First-principles data

InMg2AgS4 (Cm, no. 8) by r2SCAN → largest thickness-shear coupling k² 8.6 %, largest thin-film piezoelectric coefficient e31,f 0.51 C/m2, maximum energy harvesting figure of merit 3.0 GPa
SrGa2Si2O8 (P21/c), F on O's site, site 4e at 0.27 0.64 0.01, in the growth that favours it most by r2SCAN with HSE06 band edges → formation energy with the Fermi level at midgap 0.74 eV
rock-salt PbTe (Fm-3m, no. 225), electrons by r2SCAN + spin-orbit coupling (remark: The undoped crystal's own electrons and holes change the coefficient by 10 μV/K or more up to 10¹⁸ per cm³ at 300 K, up to 10¹⁹ at 600 K and up to 10¹⁹ at 900 K, and the second set's often at heavier doping and lower temperature too. Those values hang on the gap, and on giving electrons and holes the same relaxation time. r2SCAN usually makes a gap too narrow. HSE06 gives these bands a gap of 0.19 eV) → peak thermoelectric power factor per relaxation time at room temperature 6.3 ×10¹⁰ W/(m K² s), peak thermoelectric power factor per relaxation time at 600 K 27 ×10¹⁰ W/(m K² s), peak thermoelectric power factor per relaxation time at 900 K 61 ×10¹⁰ W/(m K² s)
AuY3O6 (P-1, no. 2), electrons by HSE06 + spin-orbit coupling → peak thermoelectric power factor per relaxation time at room temperature 9.5 ×10¹⁰ W/(m K² s), peak thermoelectric power factor per relaxation time at 600 K 17 ×10¹⁰ W/(m K² s), peak thermoelectric power factor per relaxation time at 900 K 22 ×10¹⁰ W/(m K² s)
HfNi4Al3 (R-3m) by r2SCAN → bare plasma frequency ωpl 4.69 eV, r.m.s. Fermi speed 4.53 ×10⁵ m/s, ρ0 × λ 10.8 ×10⁻¹⁶ Ω m², ωp,min 4.52 eV, maximum plasma energy ħω_p 4.77 eV, ρλ product along the best axis 10.5 ×10⁻¹⁶ Ω m²
In2Ni9Mn (P4/mmm, no. 123) by r2SCAN → volume per atom 12 A^3/atom
Bi2WTe5 (P3) by r2SCAN+rVV10 → volume per atom 32 A^3/atom
SrCaC2O6 (Pmc2_1, no. 26), missing O atom, Wyck. 2b, frac. coords. 0.5 0.15 0.88 by DD-RSH-CAM → (+/2+) level relative to the valence band maximum 3.87 eV, (+/2+) level's depth below the conduction band minimum 5.57 eV, (0/+) level relative to the valence band maximum 4.66 eV, (0/+) level's depth below the conduction band minimum 4.79 eV, (−/0) level relative to the valence band maximum 7.99 eV, (−/0) level's depth below the conduction band minimum 1.46 eV
Pt3Ni4V2 (P-1, no. 2) by r2SCAN → bare plasma frequency ωpl 2.86 eV, r.m.s. Fermi speed 1.94 ×10⁵ m/s, ρ0 × λ 13.0 ×10⁻¹⁶ Ω m², ωp,min 2.67 eV, maximum plasma energy ħω_p 3.05 eV, ρλ product along the best axis 11.8 ×10⁻¹⁶ Ω m²
TiU2Na3S6 (C2/m, no. 12) by r2SCAN → degree of transport spin polarisation 100 %
Sc4Pd2PtZn (R-3m) by r2SCAN → shortest Sc–Pd distance 2.81 Å, shortest Sc–Pt distance 2.81 Å, shortest Sc–Zn distance 2.87 Å
CrBr2 (C2/m), at 300 K by r2SCAN+U+rVV10 → grain-interior phonon thermal conductivity parallel to a at 100 nm grain size 1.5 W/m-K, b-axis κph within one 100 nm crystallite 6.8 W/m-K, c-axis lattice thermal conductivity of a single 100 nm grain 0.52 W/m-K